DFT results

When triclinic C16H18CdN12O2S2 (#2) is calculated with r²SCAN+rVV10, the average atomic basin volume of cadmium from Bader analysis is 14.8 Å3, the average atomic basin volume of carbon from Bader analysis is 9.3 Å3, the average atomic basin volume of oxygen from Bader analysis is 18.8 Å3, the average atomic basin volume of nitrogen from Bader analysis is 15.1 Å3, the average atomic basin volume of hydrogen from Bader analysis is 4.7 Å3 and the average atomic basin volume of sulfur from Bader analysis is 29.9 Å3.

When tetragonal SrMoCoP2 (#119) is calculated with DFT (r2SCAN), the average atomic basin volume of strontium from Bader analysis is 18.8 Å3, the average atomic basin volume of molybdenum from Bader analysis is 15.5 Å3, the average atomic basin volume of cobalt from Bader analysis is 12.8 Å3 and the average atomic basin volume of phosphorus from Bader analysis is 22.7 Å3.

We ran r²SCAN+rVV10 on monoclinic C12H8B2I2 (#12) and found that its average atomic basin volume of carbon from Bader analysis is 12.0 Å3, its average atomic basin volume of hydrogen from Bader analysis is 6.7 Å3, its average atomic basin volume of boron from Bader analysis is 4.5 Å3 and its average atomic basin volume of iodine from Bader analysis is 45.7 Å3.

We ran DFT (r2SCAN) on monoclinic Cs2UO2F4 (#12) and found that its average atomic basin volume of cesium from Bader analysis is 34.4 Å3, its average atomic basin volume of uranium from Bader analysis is 14.7 Å3, its average atomic basin volume of oxygen from Bader analysis is 17.5 Å3 and its average atomic basin volume of fluorine from Bader analysis is 16.5 Å3.

We ran DFT (r2SCAN) on HfTi4Rh5 (P4/mmm) and found that its average atomic basin volume of hafnium from Bader analysis is 14.1 Å3, its average atomic basin volume of titanium from Bader analysis is 9.4 Å3 and its average atomic basin volume of rhodium from Bader analysis is 20.1 Å3.

We ran r²SCAN+rVV10 on C14H11NO4 (C2/c) and found that its average atomic basin volume of carbon from Bader analysis is 9.8 Å3, its average atomic basin volume of hydrogen from Bader analysis is 4.9 Å3, its average atomic basin volume of oxygen from Bader analysis is 16.9 Å3 and its average atomic basin volume of nitrogen from Bader analysis is 13.6 Å3.

When monoclinic V2CoIrSi2 (#6) is calculated with DFT (r2SCAN), the average atomic basin volume of vanadium from Bader analysis is 9.9 Å3, the average atomic basin volume of cobalt from Bader analysis is 14.6 Å3, the average atomic basin volume of iridium from Bader analysis is 23.0 Å3 and the average atomic basin volume of silicon from Bader analysis is 14.2 Å3.

When Rh4Ir5 (I4/mmm) is calculated with DFT (r2SCAN), the average atomic basin volume of rhodium from Bader analysis is 13.3 Å3 and the average atomic basin volume of iridium from Bader analysis is 14.6 Å3.

We ran DFT (r2SCAN) on FeRu6P4 (P-6m2) and found that its average atomic basin volume of iron from Bader analysis is 12.0 Å3, its average atomic basin volume of ruthenium from Bader analysis is 14.1 Å3 and its average atomic basin volume of phosphorus from Bader analysis is 12.7 Å3.

When rhombohedral Li3Sc3HfS8 (#166) is calculated with DFT (r2SCAN), the average atomic basin volume of lithium from Bader analysis is 3.8 Å3, the average atomic basin volume of scandium from Bader analysis is 10.0 Å3, the average atomic basin volume of hafnium from Bader analysis is 11.9 Å3 and the average atomic basin volume of sulfur from Bader analysis is 29.3 Å3.

We ran r²SCAN+U+rVV10 on monoclinic Mn3Ga2Cl8 (#12) and found that its average atomic basin volume of manganese from Bader analysis is 11.3 Å3, its average atomic basin volume of gallium from Bader analysis is 25.6 Å3 and its average atomic basin volume of chlorine from Bader analysis is 30.0 Å3.

When orthorhombic ZrNiPt (#63) is calculated with DFT (r2SCAN), the average atomic basin volume of zirconium from Bader analysis is 13.1 Å3, the average atomic basin volume of nickel from Bader analysis is 13.9 Å3 and the average atomic basin volume of platinum from Bader analysis is 20.1 Å3.

When FeTi5N6 (C2/m) is calculated with DFT (r2SCAN), the average atomic basin volume of iron from Bader analysis is 8.4 Å3, the average atomic basin volume of titanium from Bader analysis is 7.6 Å3 and the average atomic basin volume of nitrogen from Bader analysis is 11.2 Å3.

When monoclinic Li3Tb2DyS6 (#12) is calculated with DFT (r2SCAN), the average atomic basin volume of lithium from Bader analysis is 4.0 Å3, the average atomic basin volume of terbium from Bader analysis is 15.7 Å3, the average atomic basin volume of dysprosium from Bader analysis is 15.3 Å3 and the average atomic basin volume of sulfur from Bader analysis is 31.3 Å3.

We ran DFT (r2SCAN) on monoclinic TiPd2Au2 (#11) and found that its average atomic basin volume of titanium from Bader analysis is 9.8 Å3, its average atomic basin volume of palladium from Bader analysis is 16.6 Å3 and its average atomic basin volume of gold from Bader analysis is 18.4 Å3.

When RbPb2NpCl8 (P2/m) is calculated with r²SCAN+U, the average atomic basin volume of rubidium from Bader analysis is 27.9 Å3, the average atomic basin volume of lead from Bader analysis is 25.7 Å3, the average atomic basin volume of neptunium from Bader analysis is 21.4 Å3 and the average atomic basin volume of chlorine from Bader analysis is 35.9 Å3.

When rhombohedral Hf2BBi (#166) is calculated with DFT (r2SCAN), the average atomic basin volume of hafnium from Bader analysis is 14.7 Å3, the average atomic basin volume of boron from Bader analysis is 17.2 Å3 and the average atomic basin volume of bismuth from Bader analysis is 31.1 Å3.

We ran DFT (r2SCAN) on orthorhombic La2Rh4Sb3 (#64) and found that its average atomic basin volume of lanthanum from Bader analysis is 21.1 Å3, its average atomic basin volume of rhodium from Bader analysis is 19.8 Å3 and its average atomic basin volume of antimony from Bader analysis is 21.4 Å3.

When hexagonal Mg4RuPtGe2 (#187) is calculated with DFT (r2SCAN), the average atomic basin volume of magnesium from Bader analysis is 6.6 Å3, the average atomic basin volume of ruthenium from Bader analysis is 35.4 Å3, the average atomic basin volume of platinum from Bader analysis is 34.4 Å3 and the average atomic basin volume of germanium from Bader analysis is 22.2 Å3.

When tetragonal Y2TiPt3Si4 (#115) is calculated with DFT (r2SCAN), the average atomic basin volume of yttrium from Bader analysis is 15.1 Å3, the average atomic basin volume of titanium from Bader analysis is 10.9 Å3, the average atomic basin volume of platinum from Bader analysis is 25.5 Å3 and the average atomic basin volume of silicon from Bader analysis is 14.2 Å3.

When cubic ScCo2Ge (#225) is calculated with DFT (r2SCAN), the average atomic basin volume of scandium from Bader analysis is 9.4 Å3, the average atomic basin volume of cobalt from Bader analysis is 13.5 Å3 and the average atomic basin volume of germanium from Bader analysis is 16.2 Å3.

When orthorhombic Mn4Pd5Cu (#47) is calculated with DFT (r2SCAN), the average atomic basin volume of manganese from Bader analysis is 11.3 Å3, the average atomic basin volume of palladium from Bader analysis is 17.5 Å3 and the average atomic basin volume of copper from Bader analysis is 11.8 Å3.

We ran DFT (r2SCAN) on monoclinic Ca2CrN3 (#15) and found that its average atomic basin volume of calcium from Bader analysis is 12.4 Å3, its average atomic basin volume of chromium from Bader analysis is 8.0 Å3 and its average atomic basin volume of nitrogen from Bader analysis is 16.2 Å3.

When hexagonal CaPdIn (#189) is calculated with DFT (r2SCAN), the average atomic basin volume of calcium from Bader analysis is 14.0 Å3, the average atomic basin volume of palladium from Bader analysis is 27.9 Å3 and the average atomic basin volume of indium from Bader analysis is 25.6 Å3.